Computed values

Task: estimate the DFT-r2SCAN result for TiRhAs [Pnma, #62].
Answer: number of 4p electrons per arsenic atom in filled states 3.7 and EF-referenced center of mass of the occupied As 4p partial DOS -4.92 eV

Q: What does r²SCAN+U give for MoPO4 [Cmcm, #63]?
A: The highest phonon frequency ω_max is 1207 cm^-1, the first moment of the normalized phonon density of states is 499 cm^-1, the Debye temperature from the mean phonon frequency is 957 K, the largest gap in the vibrational density of states (VDOS) is 188 cm^-1, the vibrational zero-point energy is 92.7 meV atom⁻¹ and the constant-volume specific heat (Cv, 298 K) is 0.506 kJ/(kg K).

Q: What does DFT-PBEsol give for cubic perovskite RbVF3?
A: The calculated VBM–CBM gap is 1.57 eV.

Q: What does DFT-r2SCAN give for Pt2AuZn [P4/mmm, #123]?
A: The imaginary part of the dielectric constant due to interband transitions at 3 eV is 11 and the imaginary part of the dielectric constant due to interband transitions at 5 eV is 5.5.

Task: estimate the DFT-r2SCAN result for SrVSeO6 [P-31c, #163].
Answer: θCW -110 K

Task: estimate the DFT-r2SCAN result for the VNbO4(0 0 1) surface [P2/c, #13] (d_slab = 7.5 Å).
Answer: surface electron affinity (EA) 4.56 eV

Task: estimate the DFT-PBEsol result for Al2SiS [I-42d, #122] (uniaxial strain ∥ [100]: -2%).
Answer: calculated smallest direct gap 1.381 eV

Q: What does DFT-r2SCAN give for the CaF2/Si(111) heterojunction with C replacing an interfacial Si atom (1.95 × 10¹⁴ atoms per square centimeter) (remark: an idealized interface; this method failed its lab check)?
A: The ΔE_seg (bulk Si → interface) is -0.02 eV and the dopant-induced potential step at the CaF2/Si interface (positive when CaF2 bands rise relative to Si) is 0.02 eV.

Q: What does DFT-r2SCAN give for Rb2Mg3H8 [C2/m]?
A: The magnetic moment is 0.00 μB/atom.

Q: What does DFT-r2SCAN give for YSc2Sn [Cmcm, #63]?
A: The elastic constant C44 is 47.4 GPa, the elastic constant C55 is 64.0 GPa and the elastic constant C66 is 43.8 GPa.

Task: estimate the r²SCAN+rVV10 result for C12H7NO3 [P-1, #2].
Answer: formation energy -0.09 eV atom⁻¹

Q: What does DFT-PBEsol give for a neutral gallium-on-nickel antisite defect in NiGaAlO4 [Imma, #74] (28-atom simulation cell, with respect to the elemental phases) (remark: not the ground state)?
A: The formation energy is -1.19 eV.